Simulation summary

HSE predicts that ZrAgAl2 (space group P4/mmm) has a θ$_{D}$ from the mean sound velocity of 415.9 K. GGA-PBEsol gives CrHfCN (space group I$\bar{4}$m2) (1 + 1 superlattice) a θ$_{D}$ from the mean sound velocity of 607.7 K.